ZrTiRu [Imma]
functional: DFT-r2SCAN
colour CIELAB (L*): 80
colour CIELAB (a*): 1
colour CIELAB (b*): -1
colour CIELAB (C*): 1

Sc2RhIr [Fm-3m]
functional: DFT-r2SCAN
colour CIELAB (L*): 76
colour CIELAB (a*): 8
colour CIELAB (b*): 23
colour CIELAB (C*): 24

Ga3Ru4V [I4/mmm]
functional: DFT-r2SCAN
colour CIELAB (L*): 80
colour CIELAB (a*): 0.00
colour CIELAB (b*): 0.00
colour CIELAB (C*): 0.00

HfSbZr [Pnma]
functional: DFT-r2SCAN
colour CIELAB (L*): 75
colour CIELAB (a*): 1
colour CIELAB (b*): 2
colour CIELAB (C*): 2

Pt9Sc5Si7 [P-6]
functional: DFT-r2SCAN
colour CIELAB (L*): 77
colour CIELAB (a*): 0.00
colour CIELAB (b*): 2
colour CIELAB (C*): 2

ScNi4P3 [P4/mmm]
functional: DFT-r2SCAN
colour CIELAB (L*): 73
colour CIELAB (a*): -2
colour CIELAB (b*): -2
colour CIELAB (C*): 3

Sc3Ni8Ga4 [Fm-3m]
functional: DFT-r2SCAN
colour CIELAB (L*): 80
colour CIELAB (a*): 0.00
colour CIELAB (b*): 8
colour CIELAB (C*): 8

Hf2MgZr2 [C2/c]
functional: DFT-r2SCAN
colour CIELAB (L*): 80
colour CIELAB (a*): 0.00
colour CIELAB (b*): 1
colour CIELAB (C*): 1

AcB2CoFe [I-4m2]
functional: DFT-r2SCAN
colour CIELAB (L*): 72
colour CIELAB (a*): 3
colour CIELAB (b*): 5
colour CIELAB (C*): 6

HfNiP [P-6m2]
functional: DFT-r2SCAN
colour CIELAB (L*): 69
colour CIELAB (a*): 3
colour CIELAB (b*): -4
colour CIELAB (C*): 4

CrVW2 [P4/mmm]
functional: DFT-r2SCAN
colour CIELAB (L*): 81
colour CIELAB (a*): -1
colour CIELAB (b*): 1
colour CIELAB (C*): 1

Al4PdSi [I41/amd]
functional: DFT-r2SCAN
colour CIELAB (L*): 83
colour CIELAB (a*): -2
colour CIELAB (b*): -4
colour CIELAB (C*): 4